Simulation summary

LiSbO3 (R-3)
functional: PBEsol, with HSE06's band energies
acoustic phonons' share of the holes' resistance, to the nearest 5%: 10 %
momentum relaxation time of holes: 4 fs
hole mobility along c, where the crystal is tetragonal, trigonal or hexagonal: 2 cm²/(V s)
hole mobility from full matrix elements, along the best axis: 2 cm²/(V s)
size of the Seebeck coefficient with 10¹⁸ holes per cm³, by that model: 760 μV/K
holes' density-of-states mass on HSE06's bands: 14.81 mₑ